r²SCAN+rVV10 predicts that SmPtGeBr₇ (#12) has a unit-cell volume of 1142 Å³ and a number of atoms in the cell of 40.